ordered In<sub>0.5</sub>Al<sub>0.5</sub>N (R3m), -0.8% (0001) biaxial strain by r2SCAN -> orientationally averaged effective hole mass (harmonic average) 0.425 m_e, E(ε) − E(0) 1.976 meV atom⁻¹, mean in-plane normal stress in the tension-positive convention -2.887 GPa